Computed values

Calculations on NaAlSnTe4 (space group I-4, No. 82) with PBEsol yield a cell volume V (Z = 2) of 500.5 Å³.
With r2SCAN+rVV10, we obtain for Ag2CdZn3Ga2S8 (space group P1, No. 1) a cell volume of 335.2 Å³ and a number of formula units Z of 1.
With rev-vdW-DF2, we obtain for Pb7PtI16 (space group C2/m, No. 12) a volume of the unit cell of 2009 Å³, a number of atoms in the cell of 48 and a volume per atom of 41.85 Å³.
With HSE06, we obtain for CaSnSe2 (space group P4/mmm, No. 123) a unit cell volume (4 atoms) of 107.5 Å³.
With r2SCAN, we obtain for Al2B2AsP3 (space group Pm) a cell volume of 130.8 Å³ and a number of formula units Z of 1.
Calculations on Pd5Ge7 (space group I4mm, No. 107) with SG4 yield a conventional cell volume (24 atoms) of 407.3 Å³ and a volume per atom of 16.97 Å³.
With HSE06, we obtain for rhombohedral perovskite KNbO3 a unit cell volume (hexagonal axes) of 194.5 Å³ and a number of atoms in the cell of 15.
Calculations on Al3BN4 (space group P-43m, No. 215) with PBE yield a volume of the conventional unit cell (8 atoms) of 75.06 Å³.
With r2SCAN, we obtain for ScGaAl2O6 (space group Pna2_1, No. 33) a volume of the unit cell of 402.4 Å³ and a number of formula units Z of 4.
With r2SCAN, we obtain for PbZrSe3 (space group Pnma) a unit cell volume of 560.9 Å³ and a number of atoms in the cell of 20.
With HSE06, we obtain for ZnHfO3 (space group Amm2, No. 38) a cell volume of 169.9 Å³ and a number of atoms in the cell of 10.
Calculations on inverse Heusler Fe2NiAl with r2SCAN yield a unit cell volume (16 atoms) of 185.6 Å³.